{"formula": "B2 AlIr", "sg": "Pm-3m, No. 221", "case": "biaxially strained by -1.5% in the (001) plane, cell otherwise fixed", "xc": "PET-OMat-S (machine-learned potential)", "remark": "without LO-TO splitting", "highest zone-center phonon [cm-1]": 301}